formula  space group  case  observed  theory  remark  result
Ti2FeSi2  C2/m  -  -  r2SCAN  -  elastic constant (C44) 106 GPa; elastic constant (C55) 97.7 GPa; elastic constant (C66) 116 GPa; elastic constant (C15) 1.6 GPa; elastic constant (C25) 5.1 GPa; elastic constant (C35) 12.0 GPa
K3 Mn2 O8  #12  -  -  r²SCAN+U  -  magnetisation 0.058 T; spin polarisation at Fermi level 100 %
B4 Y1  #127  -  density 4.32 g/cm³ (tetragonal, calculated from the unit cell)  r2SCAN  -  density 4.33 g/cm³; energy above competing phases -115 meV/atom; cohesive energy 6.44 eV/atom; states at Fermi level 0.10 per eV per atom
TiNbWN3  P-6  -  -  r2SCAN  -  volume 10 Å³ per atom
K1 Mg2 S4 Y1  #166  -  -  HSE06  -  theoretical band gap 3.7 eV
Mn3 O24 P6 Sb2 V1  #146  -  -  r²SCAN+U shifted to the HSE06 gap  -  refractive index at 589 nm (across c) 1.25; refractive index at 589 nm (along c) 1.29
SrMo₀.₇₅W₀.₂₅O₄  #88  randomly mixed alloy  -  HSE06  -  theoretical band gap with spin-orbit coupling 5.31 eV; theoretical gap bowing 0.73 eV
Al2 La1 Pt3  #191  -  -  r2SCAN  -  shear modulus 81.3 GPa; Young's modulus 208 GPa; Poisson ratio 0.28; density 11.9 g/cm³; hydrostatic bulk modulus 158 GPa; universal anisotropy index 0.06
Co4 In1 Ti5  #123  -  -  r2SCAN  -  mean Bader charge (Ti) 1.23 e; mean Bader charge (Co) -1.33 e; mean Bader charge (In) -0.81 e
Br2 I2 K2 Pd1  #25  -  -  r²SCAN+rVV10  -  electron density of states mass 0.97 m_e; effective density of conduction states at 300 K 2.4e+19 per cm³; distance to the next conduction band 4.26 eV; hole mass 1.8 m_e; hole density of states mass 3.0 m_e; effective density of valence states at 300 K 1.3e+20 per cm³
Cr1 Ir1 Ni1 Rh1  #25  -  -  r2SCAN  -  plasma frequency 5.90 eV; rms Fermi velocity 4.26 ×10⁵ m/s; resistivity times mean free path 6.58 ×10⁻¹⁶ Ω m²; lowest plasma frequency 5.42 eV; highest plasma frequency 6.65 eV; resistivity times mean free path along best axis 5.43 ×10⁻¹⁶ Ω m²
Cr5 V3  #65  -  -  r2SCAN  -  density 6.68 g/cm³
Ba1 Fe1 O10 Si4  #129  -  -  r²SCAN+U  -  mean spins with what they induce (Fe) 4 μB
wurtz-stannite Cu₂MgSiSe₄  -  p-type conduction  -  r²SCAN + SOC  -  highest power factor over relaxation time (with a coefficient of at least 100 microvolt per K, 300 K) 5.7 ×10¹⁰ W/(m K² s)
Ac2MgGa7  P-4m2  -  -  r2SCAN  -  permittivity at 633 nm (ε1) -2.8; permittivity at 633 nm (ε2) 28
Ag1 Ba1 F1 Te1  #129  -  -  SevenNet-l3i5 (machine-learned potential)  -  volume 26 Å³ per atom
Hf2 Pt1 S1 Se5  #156  at 4 GPa  -  r²SCAN+rVV10  -  lattice constant a 3.655 Å; lattice constant c 16.68 Å; density 8.420 g/cm³; mean distance to the nearest neighbour 2.570 Å; mean distance from the Hf site to its 6 nearest neighbours 2.638 Å
I4/mmm BaO2(001) on Pm-3m PbTiO3(100)  -  -  -  r²SCAN+rVV10  -  work of separation 1.77 J/m²; shortest distance across 2.01 Å; interface dipole -0.55 eV
F1 O11 V6  #6  -  -  HSE06  -  sizes of the largest moments within atomic spheres (V) 1.41 μB
Mg2 Pd3 Pt3  #47  -  -  r2SCAN  metallic, and in good metals electrons carry most of the heat  bulk over shear modulus 3.11; longitudinal sound speed 4.35 km/s; transverse sound speed 2.06 km/s; mean sound speed 2.32 km/s; Debye temperature 279 K; minimum lattice thermal conductivity 0.77 W/(m K)
As2 Ba3 Cr2 O5 Sc2 (103)  #139  outermost layer O (out of CrO₂), subsurface Sc and O  -  r2SCAN  -  work function 2.8 eV
Tl2FeFCl3  Immm  -  -  r2SCAN  not the ground state  magnetic moment 0.6 μB per atom
Cu2 Hg1 O4  #88  p-type conduction  -  HSE06 + SOC  -  Seebeck coefficient at 300 K (doping 1e+18 per cm³) 699 μV/K; Seebeck coefficient at 300 K (doping 1e+19 per cm³) 501 μV/K; Seebeck coefficient at 300 K (doping 1e+20 per cm³) 307 μV/K; Seebeck coefficient at 300 K (doping 1e+21 per cm³) 145 μV/K
Ge3 Th5  #193  -  -  r2SCAN  -  volume 28 Å³ per atom